DFT results

DD-PBE0 run on orthorhombic BeZn₃S₂Se₂ (Cmm2, #35), +1% (001) biaxial strain, out-of-plane dimension fixed finished: calculated E_g^dir = 3.297 eV
DFT-r2SCAN run on rhombohedral ScTi₃Ni₄ (R3̄m, #166) finished: Sc magnetic moment = 0.04 μB
r2SCAN+rVV10 run on graphite contact to single-layer Bi₂Se₃ finished: rigid work of separation = 0.280 J/m^2, WF of the contact = 4.32 eV, VL shift on addition of the two-dimensional layer = 0.485 eV
DFT-HSE06 run on monoclinic CuIn₂AsTe₂ (Cc, #9) finished: calculated band gap = 0.70 eV